HSE06 hybrid DFT gives Ag2 Ge1 Se4 Zn1 [I-42m, #121] a computed minimum direct band gap of 0.810 eV.

r2SCAN meta-GGA gives Ca3 Ge8 Ir3 [C2/m, #12] a lightness (L*) of 78, a CIELAB a* of 1, a CIELAB yellow-blue coordinate b* of 2 and a C* value in CIELAB color space of 2.

r2SCAN meta-GGA predicts that La2Pt3AlSi4 [P-4m2] has an average net Bader charge per La atom of 1.58 e, an average net Bader charge per Pt atom of -1.83 e, an average net Bader charge per Al atom of 1.66 e and an average net Bader charge per Si atom of 0.17 e.

r2SCAN+rVV10 gives a (20-1)-oriented Se3 V2 surface [C2/m, #12] a VBM depth below vacuum of 5.54 eV.

r2SCAN+U shifted to the HSE06 gap predicts that Ac2 In1 Mn1 O6 [C2/m, #12] has a n∞ of 2.11, an ε∞ of 4.45, a 589 nm refractive index of 2.18, a long-wavelength birefringence of 0.103, a birefringence at a wavelength of 589 nm of 0.110 and a photon energy at which the direct absorption coefficient reaches 1 μm⁻¹ of 2.91 eV.

r2SCAN meta-GGA gives B4 Cr1 Fe2 [Immm, #71] a logarithmic derivative of the magnetic moment with respect to volume of 2.10 and a modulus of hydrostatic compression of 242 GPa.

r2SCAN meta-GGA predicts that Ni2 Pt1 Ti2 [P4/mbm, #127] has an enthalpy of formation of -0.67 eV per atom.

r2SCAN+U gives Fe10 O11 [P-1, #2] a modulus of elasticity in shear of 65.0 GPa, an elastic modulus (E) of 172 GPa, a Poisson's ratio ν of 0.32, a density of 5.57 g cm⁻³, a modulus of hydrostatic compression of 160 GPa and an A^U of 0.21.

TASK predicts that wurtzite-derived BeSiN2 (-1.5% biaxial strain parallel to (010), zero out-of-plane strain) has a direction-averaged hole mass mh (harmonic mean) of 0.646 m₀.

r2SCAN+rVV10 shifted to the HSE06 gap predicts that C15H19NO4S [P21, #4] has a n∞ of 1.69, an ε∞ of 2.85, a 589 nm refractive index of 1.72, a long-wavelength birefringence of 0.117, a birefringence at a wavelength of 589 nm of 0.131 and an Abbe number Vd of 36.

HSE06 hybrid DFT predicts that Br1 Cl5 Zr2 [Amm2, #38] has a computed bandgap energy of 1.10 eV.

r2SCAN+rVV10 gives F8 In1 Ta1 [Fmm2, #42] a computed minimum direct band gap of 5.79 eV.